First-principles data

Formula	Symmetry	Functional	Re(ε) at 633 nm	Imaginary relative permittivity (2nk) at 633 nm
Ti4NiIr	#123	DFT (r2SCAN)	3.6	29
Mo6Cr7	#166	DFT (r2SCAN)	0.97	36
TaV4W	F-43m	DFT (r2SCAN)	11	42
Hf4CuGa	#124	DFT (r2SCAN)	-2.8	15
BiPt2Te2	#194	r2SCAN+rVV10	-4.2	23
Ba2PtAuAs2	#187	r2SCAN+rVV10	4.3	8.6
Ca5In2Ga2	#64	DFT (r2SCAN)	-2.5	15
ScCu4Zn8	#139	DFT (r2SCAN)	-14	13